Computed values

Within DFT-r2SCAN, AgAlS2 (space group R3m) is found to have a unit cell volume (hexagonal axes) of 220.7 Å³ and a number of atoms in the cell of 12.

Within r²SCAN+rVV10, Ta3TeIBr6 (space group P3m1) is found to have a unit cell volume of 307.4 Å³ and a number of atoms in the cell of 11.

Within DFT-PBEsol, InGa2Al2As5 (space group Cm) is found to have a unit cell volume of 474.8 Å³ and a number of formula units Z of 2.

Within MACE-MPA-0 (machine-learned potential), TaSi2 (space group Cmcm) is found to have a unit cell volume of 174.4 Å³, a number of formula units Z of 4 and a volume per atom of 14.53 Å³.

SrScS2 (space group R-3m) was studied in PET-OMat-S (machine-learned potential), where its unit cell volume (hexagonal axes) equals 263.8 Å³ and its number of atoms in the cell equals 12.

Within DFT-r2SCAN, Zr6MnAl2 (space group P-62m) is found to have a unit cell volume of 186.2 Å³, a number of atoms in the cell of 9 and a volume per atom of 20.69 Å³.

Within DFT-r2SCAN, KTaW6Si6N18 (space group C2/m) is found to have a unit cell volume of 745.6 Å³ and a number of atoms in the cell of 64.

InGaAsSb (space group R3m) was studied in DFT-PBEsol, where its unit cell volume (hexagonal axes) equals 343.2 Å³ and its number of formula units Z equals 3.

CdCl2 (space group R-3m) was studied in rVV10, where its unit cell volume (hexagonal axes, Z = 3) equals 227.3 Å³ and its volume per atom equals 25.26 Å³.

YPbAsI2 (space group P-6m2) was studied in rVV10, where its unit cell volume (5 atoms) equals 223.3 Å³.

Ca2LiGa3Al4 (space group P-4m2) was studied in vdW-DF3-opt1, where its unit cell volume (10 atoms) equals 195.2 Å³.

Within DFT-r2SCAN, La2VN3 (space group Immm) is found to have a unit cell volume (Z = 2) of 183.6 Å³.

Rb2LiLuF6 (space group Fm-3m) was studied in DFT-HSE06, where its unit cell volume (Z = 4) equals 626.6 Å³.

Within DFT-PBE, TiMo2NbO8 (space group C2/m) (remark: not the ground state) is found to have a unit cell volume (24 atoms) of 273.6 Å³.

Cs2LiTlCl6 (space group Fm-3m) was studied in PET-MAD-S 1.6 (machine-learned potential), where its unit cell volume (Z = 4) equals 1131 Å³.

Nb2Rh9Cu (space group P4/mmm) was studied in DFT-r2SCAN, where its unit cell volume (Z = 1) equals 169.2 Å³.